Simulation summary

Rb2KAsBr6 in Fm-3m by r²SCAN+rVV10 => mean Bader basin volume (Rb) 34.2 Å³, mean Bader basin volume (K) 18.8 Å³, mean Bader basin volume (As) 15.1 Å³, mean Bader basin volume (Br) 42.7 Å³
VGa3 in I4/mmm by r²SCAN+D3(BJ)-ATM => formation energy -0.2 eV per atom
PbAc2Br2 in R-3m by r²SCAN+rVV10 => energy above hull 50 meV/atom, cohesive energy 4.34 eV/atom, density 6.96 g/cm³, formation energy with spin-orbit coupling -1.606 eV/atom
ScAl2CON in R-3m, at 600 K by r²SCAN => frequency below which heat is carried (50%) 112 cm-1, frequency below which heat is carried (90%) 359 cm-1
SrCa2Ga4 in Immm by r²SCAN => volume 26 Å³ per atom
BaCu4S3(010) deposited on Ta3N5(001) by r²SCAN+rVV10 with HSE06 band edges => valence offset (film less substrate) 0.902 eV, conduction offset (film less substrate) -0.466 eV
PdNb2O6 in C2/c, for T = 300 K by r²SCAN => cubic forces at classical thermal displacements percent of harmonic 15, four phonon percent of heat carrying phonons scattering 5, tunnelling percent of conductivity 7
Tl2Ge3Br8 in C2/m by r²SCAN+SOC => valence spin splitting 0.00 meV, valence spin splitting coefficient α 0.00 eV Å, conduction spin splitting 0.00 meV, conduction spin splitting coefficient α 0.00 eV Å
MgNiZn2Ge in P4/nmm by GGA-PBEsol => density 6.26 g/cm³, energy above competing phases 97 meV/atom, states at Fermi level 0.29 per eV per atom
TmOI(001)/Ba3Nb2O8(01-12) stack by r²SCAN+rVV10 => work of separation 0.24 J/m², shortest distance across 3.23 Å, interface dipole 0.02 eV
SrAgSn in P-6m2 by r²SCAN => shear modulus 27.9 GPa, Young's modulus 69.1 GPa, Poisson ratio 0.24, density 6.28 g/cm³, hydrostatic bulk modulus 39.2 GPa, universal anisotropy index 0.92
monazite neodymium phosphate by r²SCAN => isochoric specific heat at 298 K 0.419 J/(g K)
TaNbTe in P4mm by HSE06+D3(BJ) (remark: without LO-TO splitting) => highest zone-center phonon frequency 252 cm⁻¹
RbHoSe2(11-20) deposited on NaInSe2(10-11) by r²SCAN+rVV10 with HSE06 band edges (remark: 4f levels left out) => valence offset (film less substrate) 0.700 eV, conduction offset (film less substrate) 1.48 eV
A-type lanthana, N_O-N_O associate by HSE (remark: a level of N_O–N_O may be missing) => binding energy (positive if they attract) (N_O(-1) + N_O(-1) → N_O–N_O(-2)) -0.14 eV
Y4Te3S4 in C2/m, mobile electrons by HSE06+SOC => Seebeck coefficient at 900 K (doping 1e+18 per cm³) -706 μV/K, Seebeck coefficient at 900 K (doping 1e+19 per cm³) -508 μV/K, Seebeck coefficient at 900 K (doping 1e+20 per cm³) -311 μV/K, Seebeck coefficient at 900 K (doping 1e+21 per cm³) -113 μV/K
Hf6In2N (0001) in P-3m1, film thickness 5.1 Å by r²SCAN => work function 4.3 eV
CrRh2Ir in P4/mmm by r²SCAN => shear modulus 165 GPa, Young's modulus 408 GPa, Poisson ratio 0.23, density 13.7 g/cm³, hydrostatic bulk modulus 254 GPa, universal anisotropy index 0.34
Tc3Se4Cl in P-1 by r²SCAN+rVV10 shifted to the HSE06 gap => calculated onset above band gap 0.04 eV, onset of direct absorption at 10 per μm 1.48 eV, direct absorption at 589 nm 22 per μm, efficiency of an ideal solar cell 0.5 μm thick by direct absorption 31.7 %
Bi2O2Se(103) deposited on AgLaOS(001) by r²SCAN+rVV10 with HSE06 band edges => valence offset (film less substrate) -0.83 eV
ZrSeS/MoTeS heterobilayer by r²SCAN+rVV10 with HSE06 band edges => electron barrier from the lower sheet into the upper -0.116 eV
K6CuSi2O8 in P-1, S_O (site 3 of 4), dopant: S, 12.5% by PBEsol+DMFT => largest lasting moment of a d shell in the paramagnet 0.736 μB, largest instantaneous moment of a d shell 0.881 μB
Bi2InSe4Cl in C2/m, neutral Bi vacancy, 24-atom cell by HSE (remark: doubtful) => calculated widest gap near the Fermi level 0.822 eV
Zr3S4Te2 in P-3m1 by r²SCAN => calculated band gap 0.0 eV